| Compound | Symmetry | Theory | Result |
|---|---|---|---|
| ordered InAs0.8Sb0.2 | Imm2, #44 | DFT-r2SCAN | volume of the conventional unit cell (20 atoms) 595.2 Å³; volume per atom 29.76 Å³ |
| La2Ru2Ir2As3P | C2, #5 | DFT-HSE06 | volume of the conventional unit cell 374.8 Å³; number of atoms in the cell 20 |
| HfTiFe2 | Fm-3m, #225 | DFT-r2SCAN | volume of the conventional unit cell 223.8 Å³; number of formula units Z 4 |
| Na3SnF7 | Cm, #8 | r2SCAN+rVV10 | volume of the conventional unit cell (22 atoms) 288.9 Å³; volume per atom 13.13 Å³ |
| BaSrGa4Te8 | C222, #21 | DFT-PBEsol | volume of the conventional unit cell 921.2 Å³; number of formula units Z 2 |
| Tl4SnSe3 | I4cm, #108 | r2SCAN+rVV10 | volume of the conventional unit cell (32 atoms) 919.7 Å³ |
| tetragonal rutile stannic oxide | - | DFT (LDA) | volume of the conventional unit cell 71.25 Å³; number of formula units Z 2; volume per atom 11.88 Å³ |
| NaCuCdGeS4 | I-4, #82 | HSE06+D3 | volume of the conventional unit cell (16 atoms) 342.4 Å³; volume per atom 21.40 Å³ |
| BaPbTi2O6 | I4mm, #107 | DFT-PBEsol | volume of the conventional unit cell (Z = 2) 252.1 Å³ |
| Ba2SrP2O8 | R-3m, #166 | DFT-PBEsol | volume of the conventional unit cell (hexagonal axes) 542.2 Å³; number of formula units Z 3; volume per atom 13.90 Å³ |
| KLaZr2O6 | I-42m | DFT-PBEsol | volume of the conventional unit cell (Z = 2) 272.7 Å³ |
| TiNb4In | Amm2, #38 | DFT-r2SCAN | volume of the conventional unit cell (Z = 2) 219.8 Å³ |
| Y4LuSb5 | I4/m, #87 | DFT-r2SCAN | volume of the conventional unit cell (Z = 2) 592.1 Å³ |
| CsSnSe3 | P-1 | DFT-PBEsol | volume of the conventional unit cell 347.2 Å³; number of formula units Z 2 |
| NiS2 | Pnnm | DFT-r2SCAN | volume of the conventional unit cell 89.55 Å³; number of atoms in the cell 6 |
| AgHg2GaTe4 | I-42m | DFT-r2SCAN | volume of the conventional unit cell (16 atoms) 528.6 Å³ |
| Ba2ScTaO6 | P4/mmm, #123 | DFT-HSE06 | volume of the conventional unit cell (10 atoms) 139.5 Å³ |
| Cu2PbSnTe4 | I-4 | PET-OMAD-S (machine-learned potential) | volume of the conventional unit cell 512.5 Å³; number of formula units Z 2; volume per atom 32.03 Å³ |
| Na2Zn2CTe | Pmm2 | DFT (LDA) | volume of the conventional unit cell 119.1 Å³; number of formula units Z 1; volume per atom 19.85 Å³ |
| VS2N3Cl2 | P-1 | r2SCAN+D3(BJ) | volume of the conventional unit cell (16 atoms) 288.9 Å³ |
| Y2Ir2In | Immm, #71 | PET-OMat-S (machine-learned potential) | volume of the conventional unit cell 217.3 Å³; number of formula units Z 2 |
| CaBi2S4 | R-3m, #166 | HSE06+D3(BJ) | volume of the conventional unit cell (hexagonal axes, Z = 3) 505.7 Å³; volume per atom 24.08 Å³ |
| Ga2TaSe5 | P1, #1 | r2SCAN+rVV10 | volume of the conventional unit cell 772.5 Å³; number of formula units Z 4; volume per atom 24.14 Å³ |
| Ba4TiIr2O12 | P63mc | DFT-r2SCAN | volume of the conventional unit cell 555.9 Å³; number of atoms in the cell 38 |
| rubidium graphite (RbC8) | P6/mmm, #191 | DFT (LDA) | volume of the conventional unit cell (9 atoms) 114.1 Å³ |
| Cs2CuF4 | I4/mmm, #139 | SevenNet-l3i5 (machine-learned potential) | volume of the conventional unit cell (Z = 2) 277.8 Å³ |
| rock-salt germanium carbide | - | PET-OMat-S (machine-learned potential) | volume of the conventional unit cell 84.07 Å³; number of atoms in the cell 8; volume per atom 10.51 Å³ |
| LaGa4 | I4/mmm | MACE-MPA-0 (machine-learned potential) | volume of the conventional unit cell (10 atoms) 208.1 Å³ |
| CuAlC4N4 | P-43m, #215 | SevenNet-0 (machine-learned potential) | volume of the conventional unit cell (Z = 1) 205.3 Å³; volume per atom 20.53 Å³ |
| YGaC3 | P6/mmm, #191 | DFT-r2SCAN | volume of the conventional unit cell 134.1 Å³; number of formula units Z 2 |
| palladium difluoride (PdF2) | Pa-3, #205 | DFT-r2SCAN | volume of the conventional unit cell (12 atoms) 150.0 Å³ |
| Y3P2 | R-3m | DFT-r2SCAN | volume of the conventional unit cell (hexagonal axes) 395.9 Å³; number of atoms in the cell 15 |